Q: What does r²SCAN give for ordered ScMg₀.₂Zn₀.₈ (#123)?
A: The formation energy relative to the convex hull is 4 meV/atom, the cohesive energy is 3.10 eV per atom, the N(E_F) is 0.85 per eV per atom, the band value of the electronic specific heat coefficient is 4.02 mJ/(mol K²) and the mass per unit volume is 4.36 g/cm³.

Task: estimate the r²SCAN result for CaAu12 (I4/mmm).
Answer: formation energy relative to the convex hull 30 meV/atom, cohesive energy 3.50 eV per atom, N(E_F) 0.23 per eV per atom, band value of the electronic specific heat coefficient 7.2 mJ/(mol K²), mass per unit volume 15.99 g/cm³ and formation energy with SOC -0.180 eV per atom